compound & symmetry & case & method & remark & result & experimental value \\
\hline
PbS & #139 & - & r²SCAN+rVV10 & - & polycrystalline shear modulus in the Voigt-Reuss-Hill approximation 33.05 GPa; isotropic Young's modulus in the Voigt–Reuss–Hill (VRH) scheme 83.91 GPa & PbS (galena, Fm-3m): shear modulus = 32.6 GPa; PbS (rock salt, Fm-3m): Young's modulus = 70.2 GPa (ultrasonic sound velocity) \\
GeS & #19 & - & r2SCAN & - & highest polar longitudinal optical phonon frequency 333 1/cm & - \\
spinel Fe$_2$GeO$_4$ & - & - & HSEsol & in its own antiferromagnetic order & magnetization M 0.00 μ_B/atom & - \\
Ir$_3$Y$_7$ & #186 & 193Ir Mössbauer spectrum & r2SCAN & - & isomer shift (IS) at the Ir site relative to Ir metal 2.75 mm/s & - \\
Ti$_2$Ca$_3$O$_7$ & #36 & vacancy on the Ti sublattice ($\mathrm{V_{Ti}}$), in the growth that favours it most & r²SCAN with HSE06 band edges & further charges may be stable & E$_f$(q = -2, E$_F$ = E$_{VBM}$) 8.99 eV; E$_f$(q = -3, E$_F$ = E$_{VBM}$) 10.38 eV; E$_f$(q = -4, E$_F$ = E$_{VBM}$) 11.81 eV & - \\
YPt2Al & R-3m & (11-20) surface, 8.7 Å film & HSE06 & doubtful: it includes the strain energy of another functional's geometry & surface energy 1.51 J/m2 & - \\
La2MgO2Se2 & P-4m2 & at 300 K & r2SCAN & - & κ$_{ph}$ 7.0 W/m-K; lattice thermal conductivity without isotope scattering 7.2 W/m-K; lattice thermal conductivity κ$_L$ for 100 nm grains 5.0 W/m-K; lattice thermal diffusivity 4.1 mm²/s; constant-volume heat capacity 1.70 MJ/(m³ K); heat-capacity-weighted anharmonic phonon linewidth as a percentage of frequency 1.4 & - \\
CuTa$_4$B & #124 & - & r2SCAN & - & spectral reflectance R(λ) at 450 nm 51 %; spectral reflectance R(λ) at 550 nm 56 %; spectral reflectance R(λ) at 633 nm 60 %; spectral reflectance R(λ) at 650 nm 59 % & - \\
Pd$_6$SrNa$_2$CsB$_2$ & #191 & face: (0 0 1) & r2SCAN & - & surface energy weighted by Wulff facet area fractions 0.52 J/m2; proportion of the equilibrium particle surface occupied by the dominant facet type 55 %; Wulff shape flatness 2.38; elongation of the equilibrium crystal habit 1; Wadell sphericity of the Wulff polyhedron 0.77; nanoparticle formation energy (size 5 nm) -0.250 eV per atom & - \\
Ba4Ag & Fdd2 & - & r2SCAN & - & Ba–Ag nearest-neighbor distance 3.31 Å & - \\
Rh$_3$Fe$_5$ & #65 & - & r2SCAN & - & net magnetization 2.07 T; DOS spin polarization at E$_F$ -40 % & - \\
AlGaP$_2$ & #156 & neutral vacancy on the P sublattice ($\mathrm{V_{P}}$) (next to 3 Al and 1 Ga), 36-atom cell & PBEsol & - & M$_{tot}$ per cell 0.924 μB; largest atomic spin magnetic moment 0.137 μB & - \\
NdSe2 & P21/c & - & HSE06 & 4f levels left out & calculated direct gap E$_g$^dir 1.21 eV & - \\
InHgSbSe & #160 & - & r2SCAN & - & V/N 32.7 Å^3/atom & - \\
SnScLa$_{14}$ & #123 & 119Sn Mössbauer spectrum & r2SCAN & - & δ$_{IS}$ (Sn, rel. to CaSnO$_3$ or SnO$_2$) 1.81 mm/s; Sn quadrupolar asymmetry parameter η$_Q$ 0.00 & - \\
Cu$_2$La$_3$B$_2$N$_3$ & #139 & - & r2SCAN & - & V/N 14.6 Å^3/atom & - \\
ZrPt5 & Cmmm & - & r2SCAN & - & V/N 16.0 Å^3/atom & - \\
AlIrTiMg & #216 & - & PET-OMAD-S (machine-learned potential) & - & longitudinal sound velocity v$_l$ (polycrystalline) 5.300 km/s; polycrystalline shear wave velocity 2.704 km/s; Debye temperature (elastic) 366.1 K & - \\
CuNiS2 & Cmc21 & - & r2SCAN & - & magnetization M 0.00 μ_B/atom & - \\
PdLiCsO$_2$ & #12 & - & PBEsol & - & mean distance between the lithium site and the 4 closest atoms 2.019 Å & - \\
SrGe2Br6 & P21/c & - & r²SCAN+rVV10 & - & calculated E$_{gap}$ 3.13 eV & - \\
Ni2AuIn4 & R-3m & - & HSE06 & doubtful: it includes the strain energy of another functional's geometry & formation enthalpy -0.17 eV per atom & - \\
SnCd$_2$SiAs$_4$(101) slab & #82 & terminated by Cd over As and Sn, from the bulk band edges & HSE06 & - & surface electron affinity 4.16 eV & - \\
SnLu$_2$S$_5$ & #44 & - & r2SCAN & - & V/N 25.0 Å^3/atom & - \\